Computed values

With r2SCAN, we obtain for chromium(III) carbodiimide in R-3c a unit cell volume (hexagonal axes, 66 atoms) of 731.3 Å³ and a volume per atom of 11.08 Å³.
With PET-OMat-S (machine-learned potential), we obtain for MgCd5Se3Te3 in P3m1 a volume of the unit cell (Z = 1) of 391.0 Å³ and a volume per atom of 32.58 Å³.
With MACE-MPA-0 (machine-learned potential), we obtain for CdMnTe2 in Pmn21 (remark: not the ground state) a volume of the conventional unit cell of 279.9 Å³ and a number of atoms in the cell of 8.
With MACE-MPA-0 (machine-learned potential), we obtain for Nb3TaC3Si in P3m1 a volume of the conventional unit cell (16 atoms) of 201.3 Å³.
Calculations on intermetallic WGa3 in Pmm2 with MACE-MPA-0 (machine-learned potential) yield a unit cell volume of 62.86 Å³ and a number of formula units Z of 1.
Calculations on K3NaIrO6 in R-3c with r2SCAN yield a cell volume (hexagonal axes) of 1042 Å³, a number of formula units Z of 6 and a volume per atom of 15.79 Å³.
With HSE06, we obtain for ScTi4Ni4CuGe5 in R3m a volume of the conventional unit cell (hexagonal axes, 45 atoms) of 682.6 Å³ and a volume per atom of 15.17 Å³.
With r2SCAN, we obtain for NaNCO in R3m a cell volume (hexagonal axes) of 165.5 Å³ and a number of atoms in the cell of 12.
With PBE, we obtain for O3-NaScO2 a unit cell volume (hexagonal axes, Z = 3) of 144.4 Å³.
With PBE, we obtain for hafnium molybdenum titanium oxide (HfMoTiO6) in Imm2 a unit-cell volume of 183.5 Å³ and a number of formula units Z of 2.
Calculations on Sr4Ag in Fdd2 with PBEsol yield a unit cell volume (40 atoms) of 1865 Å³.
Calculations on Hg2ZnSTe2 in Cm with Stillinger-Weber (force field) yield a unit cell volume of 344.4 Å³ and a number of formula units Z of 2.
Calculations on Ca2LaNbO6 in R-3 with r2SCAN yield a volume of the conventional unit cell (hexagonal axes) of 433.7 Å³ and a number of formula units Z of 3.
With MACE-MPA-0 (machine-learned potential), we obtain for lithium scandium lead oxide (LiScPb2O6) in R3 a volume of the unit cell (hexagonal axes) of 394.1 Å³, a number of atoms in the cell of 30 and a volume per atom of 13.14 Å³.
With HSE06, we obtain for ordered Mg0.5Hg0.5S in Pmc21 a volume of the conventional unit cell of 194.2 Å³ and a number of atoms in the cell of 8.
With r2SCAN, we obtain for intermetallic Ti4Fe9Ga3 in Pm-3m a volume of the conventional unit cell of 210.4 Å³ and a number of atoms in the cell of 16.